First-principles data

At the r²SCAN+rVV10 level, BiOCl(001) on a CaTiO3(010) substrate shows a work of separation of 0.522 J/m^2, a shortest interatomic distance across the interface of 2.75 Å and an interface dipole barrier of -0.779 eV.
At the r²SCAN+rVV10 level, TiSe2(0001) on a CoPt(101) substrate shows a work of separation of 1.21 J/m^2, a shortest interatomic distance across the interface of 2.47 Å and a ΔΦ (TiSe2 relative to CoPt) of 0.32 eV.
According to r²SCAN+rVV10, Nb(110) in contact with Ta2C(0001) has a work of separation of 5.42 J/m^2, a work of adhesion (lesser of the work of separation and twice the metal surface energy) of 4.96 J/m^2, an equilibrium contact angle of 0 deg and an interface distance d_int of 2.44 Å.
According to r²SCAN+rVV10, Rh(001) in contact with N-terminated MoN(11−20) has a work of separation of 3.03 J/m^2, a work of adhesion (lesser of the work of separation and twice the metal surface energy) of 3.03 J/m^2, an equilibrium contact angle of 91 deg and an interface distance d_int of 0.80 Å.
At the r²SCAN+rVV10 level, Ca3SnO(110) on a ZnSnP2(110) substrate shows a work of separation of 1.40 J/m^2 and a shortest interatomic distance across the interface of 2.72 Å.
According to r²SCAN+rVV10, Pnma NiGe(001) on R-3m Bi3Se4(0001) has a work of separation of 1.25 J/m^2, a shortest interatomic distance across the interface of 2.35 Å and a ΔΦ (NiGe relative to Bi3Se4) of -0.36 eV.
According to r²SCAN+rVV10, Nb3Au(100) on a Zr3AlN(021) substrate has a work of separation of 3.94 J/m^2, a shortest interatomic distance across the interface of 2.50 Å and a ΔΦ (Nb3Au relative to Zr3AlN) of 0.521 eV.
At the r²SCAN+rVV10 level, ZnTe(110) on a Pb2ZrTiO6(110) [perovskite (100)] substrate shows a work of separation of 0.485 J/m^2, a shortest interatomic distance across the interface of 1.97 Å and an interface dipole barrier of 0.816 eV.